Simulation summary

AuTh3AsSe [Imm2, No. 44] by r2SCAN+rVV10 → volume of the conventional unit cell (Z = 2) 326.5 Å³